First-principles data

formula  space group  functional  volume of the unit cell (Z = 2) [Å³]
BaAl4Se7  Pc  r²SCANh  640.8